First-principles data

- Mg5NiPd4 (space group P4/mmm, no. 123): DFT-r2SCAN formation enthalpy -0.59 eV per atom
- (C4H6O2N2)(C2H2O4)·2H2O (space group P-1, no. 2): r²SCAN+rVV10 formation enthalpy -0.76 eV per atom
- MnGaMoO6 (space group P4_2nm, no. 102): DFT-HSE06 computed energy gap 1.24 eV
- Tm3Pt2Ga9 (space group Immm, no. 71): DFT-r2SCAN spectral reflectance R(λ) at 450 nm 56 %, spectral reflectance R(λ) at 550 nm 57 %, spectral reflectance R(λ) at 633 nm 57 %, spectral reflectance R(λ) at 650 nm 57 %
- Ca2SeH2 (space group P-3m1, no. 164): DFT-PBEsol lowest q = 0 optical phonon frequency ν_opt (minus sign if imaginary) 151.8 cm^-1, average electronic part of the relative permittivity 4.955, polarization-averaged long-wavelength refractive index 2.226, double refraction (n_e − n_o) -0.027
- Ta2Ru (space group I4/mmm, no. 139): DFT-r2SCAN density 15.5 g/cm3
- hexagonal Dy (0001) on rhombohedral AlF3 (0001): r²SCAN+rVV10 (remark: this method failed a lab check: work of separation) work of separation (WoS) 2.21 J/m^2
- NaZnAs (space group P4/nmm, no. 129): DFT-r2SCAN per-axis rms displacement of Na atoms from equilibrium at 0 K 0.073 angstrom, per-axis rms displacement of Zn atoms from equilibrium at 0 K 0.049 angstrom, per-axis rms displacement of As atoms from equilibrium at 0 K 0.044 angstrom